| crystal | space group | case | method | remark | result |
|---|---|---|---|---|---|
| tetragonal Y2AsTe3 | P-4m2 | - | anisotropic Eliashberg theory in PBEsol | - | Tc obtained by solving the anisotropic Eliashberg equations 0.1 K |
| trigonal Pt4SeS7 | P3m1 | atomically thin sheet, layer count 2 | PBE+D3(BJ) | - | cleavage energy Ecl 0.61 J/m^2 |
| YbCoH3 | Pm-3m | - | r²SCAN | - | crystal density 9.05 g/cc; cohesive energy Ec 3.28 eV/atom |
| Ba3Fe8Ge2As6 | Amm2 | transition: Néel | r²SCAN linear response | - | Weiss constant θ from linear-response Jij -1522 K; linear-response magnon bandwidth W 350 meV; spin-wave speed c from linear-response exchange parameters 80.8 km/s |
| rhombohedral Ba2TiReO6 | R-3m | transition: Néel | PBE linear response, Monte Carlo | - | Néel temperature from linear-response theory 300 K |
| Sr2GaTaO6 | Fm-3m | - | r²SCAN | - | crystal density 7.05 g/cc; E_compound − E_competing phases -32 meV per atom; cohesive energy Ec 6.19 eV/atom |
| SnGe2S3 | P3m1 | - | r²SCAN | without LO-TO splitting | highest-frequency Γ mode without LO–TO splitting 363 cm-1 |
| monoclinic LaOsO4 | P2/c | - | r²SCAN | - | total magnetic moment per atom 0.00 μB/atom |